Calculated properties

LaMn2Ga2 [I4/mmm] / MACE-MPA-0 (machine-learned potential) (remark: not the ground state) / elastic stiffness constant C44: 36.30 GPa / Voigt-Reuss-Hill Poisson ratio ν_VRH: 0.307 / polycrystalline longitudinal elastic wave velocity v_l: 4.062 km s⁻¹ / transverse elastic wave velocity in the polycrystal: 2.145 km s⁻¹ / Debye temperature from elastic constants: 263.7 K